Calculations on C18H8N5S2 (space group P21/m, monoclinic) with r2SCAN+rVV10 yield a reflectance (450 nm) of 13 %, a reflectance (550 nm) of 36 %, a reflectance (633 nm) of 21 % and a reflectance (650 nm) of 19 %.

Calculations on GaAuCuMg (space group F-43m, cubic) with r²SCAN yield a reflectance (450 nm) of 72 %, a reflectance (550 nm) of 65 %, a reflectance (633 nm) of 60 % and a reflectance (650 nm) of 58 %.

Calculations on Sc3As2Se (space group Immm, orthorhombic) with r²SCAN yield a reflectance (450 nm) of 36 %, a reflectance (550 nm) of 33 %, a reflectance (633 nm) of 32 % and a reflectance (650 nm) of 32 %.

Calculations on Al4GaAg5Ba2 (space group Amm2, orthorhombic) with r²SCAN yield a reflectance (450 nm) of 56 %, a reflectance (550 nm) of 55 %, a reflectance (633 nm) of 57 % and a reflectance (650 nm) of 57 %.

With r²SCAN, we obtain for Ga3La2Ge (space group P-6m2, hexagonal) a reflectance (450 nm) of 48 %, a reflectance (550 nm) of 48 %, a reflectance (633 nm) of 52 % and a reflectance (650 nm) of 52 %.

With r²SCAN, we obtain for In5Pt2Ca4 (space group P2/m, monoclinic) a reflectance (450 nm) of 58 %, a reflectance (550 nm) of 59 %, a reflectance (633 nm) of 62 % and a reflectance (650 nm) of 63 %.

With r²SCAN, we obtain for Ni21InB20 (space group Pm-3m) a reflectance (450 nm) of 43 %, a reflectance (550 nm) of 45 %, a reflectance (633 nm) of 48 % and a reflectance (650 nm) of 50 %.

With r²SCAN, we obtain for Cu4RhY (space group F-43m, cubic) a reflectance (450 nm) of 55 %, a reflectance (550 nm) of 62 %, a reflectance (633 nm) of 54 % and a reflectance (650 nm) of 54 %.

With r²SCAN, we obtain for CoMn3Ti2 (space group R-3m, rhombohedral) a reflectance (450 nm) of 53 %, a reflectance (550 nm) of 55 %, a reflectance (633 nm) of 59 % and a reflectance (650 nm) of 59 %.

Calculations on La6Si2BiTe3 (space group C2/m) with r2SCAN+rVV10 yield a reflectance (450 nm) of 35 %, a reflectance (550 nm) of 34 %, a reflectance (633 nm) of 31 % and a reflectance (650 nm) of 32 %.

With r²SCAN, we obtain for Mg2La4Ca (space group R-3m, rhombohedral) a reflectance (450 nm) of 63 %, a reflectance (550 nm) of 68 %, a reflectance (633 nm) of 68 % and a reflectance (650 nm) of 68 %.

With r²SCAN, we obtain for AgCu3Ca2Sb4 (space group P-4m2, tetragonal) a reflectance (450 nm) of 48 %, a reflectance (550 nm) of 43 %, a reflectance (633 nm) of 38 % and a reflectance (650 nm) of 36 %.

Calculations on OsHf2H2 (space group I4/mmm, tetragonal) with r²SCAN yield a reflectance (450 nm) of 42 %, a reflectance (550 nm) of 44 %, a reflectance (633 nm) of 44 % and a reflectance (650 nm) of 44 %.

Calculations on Mo4W5Ta4 (space group C2/m, monoclinic) with r²SCAN yield a reflectance (450 nm) of 54 %, a reflectance (550 nm) of 57 %, a reflectance (633 nm) of 59 % and a reflectance (650 nm) of 60 %.

Calculations on In3Y7C2 (space group Cmmm, orthorhombic) with r²SCAN yield a reflectance (450 nm) of 52 %, a reflectance (550 nm) of 49 %, a reflectance (633 nm) of 50 % and a reflectance (650 nm) of 50 %.

With r²SCAN, we obtain for IrSc3 (space group Immm, orthorhombic) a reflectance (450 nm) of 43 %, a reflectance (550 nm) of 49 %, a reflectance (633 nm) of 51 % and a reflectance (650 nm) of 51 %.

With r²SCAN, we obtain for Pd2NbTi3 (space group P4/mmm, tetragonal) a reflectance (450 nm) of 49 %, a reflectance (550 nm) of 53 %, a reflectance (633 nm) of 62 % and a reflectance (650 nm) of 63 %.

With r²SCAN, we obtain for Co2TiIn (space group Fm-3m) a reflectance (450 nm) of 54 %, a reflectance (550 nm) of 49 %, a reflectance (633 nm) of 51 % and a reflectance (650 nm) of 50 %.

Calculations on PdRu2Y4 (space group R-3m, rhombohedral) with r²SCAN yield a reflectance (450 nm) of 49 %, a reflectance (550 nm) of 54 %, a reflectance (633 nm) of 60 % and a reflectance (650 nm) of 61 %.

Calculations on NiCoCr2 (space group Pmmm, orthorhombic) with r²SCAN yield a reflectance (450 nm) of 67 %, a reflectance (550 nm) of 62 %, a reflectance (633 nm) of 57 % and a reflectance (650 nm) of 55 %.

Calculations on Ti7AlN8 (space group Fm-3m, cubic) with r²SCAN yield a reflectance (450 nm) of 14 %, a reflectance (550 nm) of 64 %, a reflectance (633 nm) of 79 % and a reflectance (650 nm) of 80 %.

With r²SCAN, we obtain for SrAl2Si2 (space group P-3m1) a reflectance (450 nm) of 50 %, a reflectance (550 nm) of 43 %, a reflectance (633 nm) of 42 % and a reflectance (650 nm) of 42 %.

With r²SCAN, we obtain for AuAgCuMg3Y3 (space group P-6, hexagonal) a reflectance (450 nm) of 54 %, a reflectance (550 nm) of 67 %, a reflectance (633 nm) of 66 % and a reflectance (650 nm) of 67 %.

With r²SCAN, we obtain for InPd5Sc2 (space group Pbam, orthorhombic) a reflectance (450 nm) of 57 %, a reflectance (550 nm) of 55 %, a reflectance (633 nm) of 56 % and a reflectance (650 nm) of 55 %.

Calculations on Heusler InCu2Ho with r²SCAN yield a reflectance (450 nm) of 41 %, a reflectance (550 nm) of 52 %, a reflectance (633 nm) of 48 % and a reflectance (650 nm) of 49 %.

Calculations on Ga2CuPd (space group P4/mmm, tetragonal) with r²SCAN yield a reflectance (450 nm) of 64 %, a reflectance (550 nm) of 68 %, a reflectance (633 nm) of 70 % and a reflectance (650 nm) of 71 %.

With r²SCAN, we obtain for AcMg2Au (space group Cmcm) a reflectance (450 nm) of 61 %, a reflectance (550 nm) of 67 %, a reflectance (633 nm) of 62 % and a reflectance (650 nm) of 61 %.

With r²SCAN, we obtain for alpha-CeAl3 (space group P63/mmc) a reflectance (450 nm) of 53 %, a reflectance (550 nm) of 56 %, a reflectance (633 nm) of 60 % and a reflectance (650 nm) of 60 %.

Calculations on In4Pd2RhCa (space group R-3m, rhombohedral) with r²SCAN yield a reflectance (450 nm) of 40 %, a reflectance (550 nm) of 54 %, a reflectance (633 nm) of 62 % and a reflectance (650 nm) of 62 %.

With r²SCAN, we obtain for Zn11Sc (space group I41/amd, tetragonal) a reflectance (450 nm) of 69 %, a reflectance (550 nm) of 68 %, a reflectance (633 nm) of 66 % and a reflectance (650 nm) of 65 %.

With r²SCAN, we obtain for Y2MgCu9 (space group R-3m) a reflectance (450 nm) of 55 %, a reflectance (550 nm) of 62 %, a reflectance (633 nm) of 66 % and a reflectance (650 nm) of 66 %.

With r2SCAN+rVV10, we obtain for SnGeSb2 (space group R-3m, rhombohedral) a reflectance (450 nm) of 88 %, a reflectance (550 nm) of 87 %, a reflectance (633 nm) of 87 % and a reflectance (650 nm) of 87 %.